Simulation summary

cubic strontium fluoride (Fm3̄m, cubic)
functional: PET-OMat-S (machine-learned potential)
unit cell volume: 201.8 Å³
number of formula units Z: 4

cubic cesium lead trifluoride (Pm3̄m, cubic)
functional: PET-OMAD-S+D3(BJ) (machine-learned potential)
unit cell volume: 109.0 Å³
number of formula units Z: 1

WS (P-6m2)
functional: MACE-MPA-0 (machine-learned potential)
remark: doubtful: it relaxed to a cell whose proportions differ from the given one's by over 8%
unit cell volume (Z = 1): 28.25 Å³
volume per atom: 14.12 Å³

CdZn₅S₆ (R3, rhombohedral)
functional: Stillinger-Weber (force field)
unit cell volume (hexagonal axes): 742.1 Å³
number of atoms in the cell: 36

Li2V(PO4)F2 (Pc)
functional: r²SCAN+U
unit cell volume: 209.0 Å³
number of formula units Z: 2

HfTi₃O₈ (C2/m, monoclinic)
functional: PET-OMat-S (machine-learned potential)
unit cell volume: 268.3 Å³
number of formula units Z: 2
volume per atom: 11.18 Å³

BiGaO₃ (R3c, rhombohedral)
functional: r2SCAN meta-GGA
unit cell volume (hexagonal axes, 30 atoms): 363.9 Å³

Mg₂Bi₃SbO₁₂ (Cmm2, orthorhombic)
functional: r2SCAN meta-GGA
unit cell volume: 443.9 Å³
number of atoms in the cell: 36

Ca₂InGaPN (Imm2, orthorhombic)
functional: MACE-MPA-0 (machine-learned potential)
unit cell volume (Z = 4): 505.2 Å³
volume per atom: 21.05 Å³

LaSc₂Ga₂ (I4/mmm, tetragonal)
functional: SG4
unit cell volume (Z = 2): 234.4 Å³
volume per atom: 23.44 Å³

RbZr₂S₄ (P2₁/m, monoclinic)
functional: r2SCAN meta-GGA
unit cell volume: 379.8 Å³
number of formula units Z: 2
volume per atom: 27.13 Å³

Sr3Pt4Ge2 (C2/m)
functional: r2SCAN meta-GGA
unit cell volume: 420.2 Å³
number of atoms in the cell: 18
volume per atom: 23.34 Å³

indium(III) antimonide-I
functional: PBE+D4
unit cell volume: 282.4 Å³
number of formula units Z: 4

Hf3Cu (P4/mmm)
functional: optPBE-vdW
unit cell volume (Z = 1): 78.79 Å³
volume per atom: 19.70 Å³

HfMg₅ (P2/m, monoclinic)
functional: optB86b-vdW
unit cell volume (6 atoms): 130.9 Å³

MnPd (P4/mmm, tetragonal)
functional: r2SCAN meta-GGA
unit cell volume (8 atoms): 118.8 Å³